First-principles data

1. potassium sodium rhenium oxide K$_3$Na$_2$ReO$_6$ [C2/m, monoclinic]: r2SCAN ⟨V$_{Bader}$⟩(K) 17.8 Å^3, ⟨V$_{Bader}$⟩(Na) 8.3 Å^3, ⟨V$_{Bader}$⟩(Re) 8.8 Å^3, ⟨V$_{Bader}$⟩(O) 15.4 Å^3
2. barium manganese germanide BaMnGe [P4/nmm, tetragonal]: r2SCAN real part of the dielectric function at 633 nm 12, imaginary part of the dielectric function at 633 nm 15
3. orthorhombic perovskite F$_3$NaV: r2SCAN+U Na-site V$_{zz}$ -0.76 ×10²¹ V/m², quadrupole asymmetry parameter for sodium 0.54, size of the Na NMR quadrupolar coupling C$_Q$ 1.91 MHz, highest nuclear quadrupole resonance frequency of sodium 1.00 MHz, V-site V$_{zz}$ 0.39 ×10²¹ V/m², quadrupole asymmetry parameter for vanadium 0.22
4. C$_7$H$_3$KN$_2$O$_6$ [C2/c, monoclinic]: r2SCAN+rVV10 K/G 3.91, longitudinal speed of sound 3.57 km/s, speed of sound (transverse waves) 1.56 km/s, mean sound speed 1.76 km/s, θ$_{Debye}$ 233 K, κ$_{ph}$,min 0.74 W m⁻¹ K⁻¹
5. gallium nitride, complex formed by C on the N site and Fe on the Ga site (C$_\text{N}$–Fe$_\text{Ga}$): HSE06 complex binding energy (C$_\text{N}^{0}$ + Fe$_\text{Ga}^{0}$ → (C$_\text{N}$–Fe$_\text{Ga}$)$^{0}$, isolated defects minus complex) 0.83 eV
6. hafnon (hafnium silicate), complex formed by F on the O site and Y on the Hf site (F$_\text{O}$–Y$_\text{Hf}$): HSE06 (remark: the host may rearrange around F_O–Y_Hf(-2); shallow levels aren't counted) min. stable charge state -2 e
7. Mn3SiC [Cmcm], double counting: fixed, bands: r2scan, kelvin: 600: r2SCAN+DMFT at 600 K with a fixed double counting magnetic-ion share of the DMFT DOS at the gap edge where that share is smaller (0 if gapless or if a wide band sets the gap) 0.00 %
8. TaVIr2 [P4/mmm], P4/mmm order with 0% unlike pairs: PBEsol+DMFT largest long-lived d-shell local moment in the paramagnetic state 0.380 Bohr magnetons, maximum instantaneous local moment of a d shell 1.879 Bohr magnetons, mass enhancement factor 1.219
9. CdMnInBr5 [C2/c]: r2SCAN+U+rVV10 Cd-site V$_{zz}$ -6.57 ×10²¹ V/m², quadrupole asymmetry parameter for cadmium 0.25, Mn-site V$_{zz}$ -1.68 ×10²¹ V/m², quadrupole asymmetry parameter for manganese 0.52, size of the Mn NMR quadrupolar coupling C$_Q$ 13.4 MHz, highest nuclear quadrupole resonance frequency of manganese 3.84 MHz
10. LaRh4Sn6 [I-42m], (001) surface, 9.6 Å film: PBEsol specific surface energy 1.13 J/m2
11. titanium niobium molybdenum sulfide Ti$_2$NbMoS$_8$ [Pmm2, orthorhombic]: rev-vdW-DF2 atomic volume 18.7 Å^3/atom
12. C12H14CaN8 [P21/c]: r2SCAN+rVV10 computed electronic band gap of a single layer 4.43 eV, computed minimum direct band gap of the monolayer 4.44 eV